DFT results

cubic K2SiCl6 (space group Fm-3m, No. 225) by DFT-r2SCAN → me* 0.54 m₀
orthorhombic C3H8ON2 (space group Fdd2, No. 43) by r2SCAN+rVV10 → me* 0.94 m₀